DFT results

1. ZrW2S8 (#164): vdW-DF2 unit-cell volume 312.0 Å³, number of formula units Z 1
2. HfS (#109): PBEsol unit-cell volume (8 atoms) 133.0 Å³, volume per atom 16.63 Å³
3. Nb4C3S (#194): r2SCAN unit-cell volume 198.6 Å³, number of atoms in the cell 16, volume per atom 12.41 Å³
4. MgScCu2Ga2 (#164): PBEsol unit-cell volume (Z = 1) 94.21 Å³
5. Bi2InO6 (#136): r2SCAN unit-cell volume (18 atoms) 252.5 Å³
6. Be (#194): vdW-DF2 unit-cell volume (2 atoms) 15.56 Å³, volume per atom 7.780 Å³
7. MgIn2SnAs4 (#39): PBEsol unit-cell volume 892.9 Å³, number of formula units Z 4
8. RuCo2Rh6 (#71): PBEsol unit-cell volume 230.3 Å³, number of atoms in the cell 18
9. Ga2BP2Sb (P3m1): RPBE unit-cell volume 127.0 Å³, number of formula units Z 1
10. Co2Ni3Ru3 (#71): r2SCAN unit-cell volume (16 atoms) 189.0 Å³
11. Mn3SnN (#166): PBE unit-cell volume (hexagonal axes) 189.8 Å³, number of atoms in the cell 15, volume per atom 12.65 Å³
12. CdMgTe2 (P-4m2): RPBE unit-cell volume 148.4 Å³, number of formula units Z 1, volume per atom 37.09 Å³
13. CaGa2S4 (#66): r2SCAN unit-cell volume 621.3 Å³, number of atoms in the cell 28, volume per atom 22.19 Å³
14. sulvanite Cu3NbS4 (P-43m): r2SCANh unit-cell volume (8 atoms) 166.2 Å³
15. BeCu2GeSe4 (#82): OFR2 unit-cell volume 319.7 Å³, number of atoms in the cell 16, volume per atom 19.98 Å³
16. C2F4S2 (P21/c): rVV10 (remark: doubtful) unit-cell volume 240.6 Å³, number of atoms in the cell 16, volume per atom 15.04 Å³